Simulation summary

r2SCAN meta-GGA run on hexagonal strontium fluorapatite in P6₃/m, 300 K finished: median mean free path of heat-carrying phonons = 19 nm, median heat-carrier speed = 3.0 km s⁻¹, median relaxation time of heat-carrying phonons = 6.4 ps
r2SCAN meta-GGA run on orthorhombic La₃SbN₂ in Pmmn, 600 K finished: median mean free path of heat-carrying phonons = 5.8 nm, median heat-carrier speed = 1.8 km s⁻¹, median relaxation time of heat-carrying phonons = 3.6 ps